DFT results

| compound | space group | system | functional | result |
|---|---|---|---|---|
| K-dawsonite (KAl(CO<sub>3</sub>)(OH)<sub>2</sub>) | - | - | r²SCAN | mean Bader atomic volume of potassium 19.6 Å3; mean Bader atomic volume of aluminum 3.2 Å3; mean Bader atomic volume of hydrogen 1.8 Å3; mean Bader atomic volume of carbon 3.2 Å3; mean Bader atomic volume of oxygen 15.2 Å3 |
| MnMg<sub>3</sub>N<sub>3</sub> | Cmcm | - | r2SCAN shifted to the HSE06 gap | refractive index in the long-wavelength limit 2.82; electronic part of the relative permittivity (ε<sub>el</sub>) 7.98; refractive index at a wavelength of 589 nm 2.61; zero-frequency electronic birefringence Δn(0) 0.629; optical birefringence at 589 nm 0.501; direct absorption edge (α = 1 μm⁻¹) 1.67 eV |
| Al<sub>4</sub>PtCoRh<sub>2</sub> | R-3m | +2% (0001) biaxial strain | PBEsol+DMFT | calculated E<sub>g</sub> 0.00 eV |
| AgFr<sub>2</sub>Br<sub>5</sub> | I4mm | - | r2SCAN+rVV10 | DOS effective mass m<sub>d</sub>* of the conduction band 6.7 m_0; effective density of states in the conduction band at 300 K 4.4e+20 cm⁻³; gap to the next-higher conduction band 3.59 eV; effective mass (holes) 2.2 m_0; density-of-states mass m<sub>d</sub>* for holes 5.1 m_0; N<sub>v</sub> at 300 K 2.9e+20 cm⁻³ |